According to r²SCAN + spin-orbit coupling, orthorhombic ordered Hg$_{0.75}$Cd$_{0.25}$Te (Pmn2$_{1}$, no. 31) (remark: The undoped crystal's own electrons and holes change the coefficient by 10 μV/K or more up to 10¹⁹ per cm³ at 300 K, up to 10¹⁹ at 600 K and up to 10²⁰ at 900 K, and the second set's often at heavier doping and lower temperature too. Those values, of which some even have their sign reversed, hang on the gap, and on giving electrons and holes the same relaxation time. r2SCAN can close a real gap) has an intrinsic Seebeck coefficient along the a axis at 300 K of -71 μV K⁻¹, an intrinsic Seebeck coefficient along the a axis at 600 K of -68 μV K⁻¹, an intrinsic Seebeck coefficient along the a axis at 900 K of -66 μV K⁻¹, a Seebeck tensor component S$_{bb}$ at 300 K without doping of -70 μV K⁻¹, a Seebeck tensor component S$_{bb}$ at 600 K without doping of -68 μV K⁻¹ and a Seebeck tensor component S$_{bb}$ at 900 K without doping of -64 μV K⁻¹.

At the HSE06 + spin-orbit coupling level, Cu2ZnSiTe2Se2 (Fmm2) shows an intrinsic Seebeck coefficient along the a axis at 600 K of 8 μV K⁻¹, an intrinsic Seebeck coefficient along the a axis at 900 K of -17 μV K⁻¹, a Seebeck tensor component S$_{bb}$ at 600 K without doping of -668 μV K⁻¹, a Seebeck tensor component S$_{bb}$ at 900 K without doping of -479 μV K⁻¹, an intrinsic c-axis thermopower at 600 K of -286 μV K⁻¹ and an intrinsic c-axis thermopower at 900 K of -257 μV K⁻¹.

At the r²SCAN + spin-orbit coupling level, rhombohedral SiAs$_{2}$Te$_{4}$ (R$\bar{3}$m, no. 166) (remark: The undoped crystal's own electrons and holes change the coefficient by 10 μV/K or more up to 10²⁰ per cm³ at 300 K, up to 10²⁰ at 600 K and up to 10²¹ at 900 K, and the second set's often at heavier doping and lower temperature too. Those values, of which some even have their sign reversed, hang on the overlap, and on giving electrons and holes the same relaxation time. r2SCAN can close a real gap. HSE06 gives these bands a gap of 0.02 eV) shows an intrinsic Seebeck coefficient along the a axis at 600 K of -28 μV K⁻¹ and an intrinsic c-axis thermopower at 600 K of 82 μV K⁻¹.

At the r²SCAN + spin-orbit coupling level, BaAgInSe3 (P21/m) (remark: The undoped crystal's own electrons and holes change the coefficient by 10 μV/K or more up to 10¹⁸ per cm³ at 900 K, and the second set's often at heavier doping and lower temperature too. Those values hang on the gap, and on giving electrons and holes the same relaxation time. r2SCAN usually makes a gap too narrow. HSE06 gives these bands a gap of 1.30 eV) shows an intrinsic S at 600 K of -492 μV K⁻¹ and an intrinsic S at 900 K of -302 μV K⁻¹.

At the r²SCAN + spin-orbit coupling level, KTl (P63/mmc) (remark: The undoped crystal's own electrons and holes change the coefficient by 10 μV/K or more up to 10²⁰ per cm³ at 300 K, up to 10²⁰ at 600 K and up to 10²⁰ at 900 K, and the second set's often at heavier doping and lower temperature too. Those values, of which some even have their sign reversed, hang on the overlap, and on giving electrons and holes the same relaxation time. r2SCAN can close a real gap) shows an intrinsic S at 300 K of 25 μV K⁻¹ and an intrinsic S at 600 K of 10 μV K⁻¹.

According to HSE06 + spin-orbit coupling, rhombohedral BiAuSeS (R3m, no. 160) has an intrinsic S at 600 K of -208 μV K⁻¹ and an intrinsic S at 900 K of -114 μV K⁻¹.

According to HSE06 + spin-orbit coupling, monoclinic BaAl$_{2}$As$_{2}$ (P2$_{1}$/c, no. 14) has an intrinsic S at 900 K of -170 μV K⁻¹.

At the HSE06 + spin-orbit coupling level, tetragonal Na$_{2}$PdH$_{2}$ (I4/mmm, no. 139) shows an intrinsic Seebeck coefficient along the a axis at 300 K of -30 μV K⁻¹, an intrinsic Seebeck coefficient along the a axis at 600 K of -48 μV K⁻¹, an intrinsic Seebeck coefficient along the a axis at 900 K of -57 μV K⁻¹, an intrinsic c-axis thermopower at 300 K of -63 μV K⁻¹, an intrinsic c-axis thermopower at 600 K of -102 μV K⁻¹ and an intrinsic c-axis thermopower at 900 K of -122 μV K⁻¹.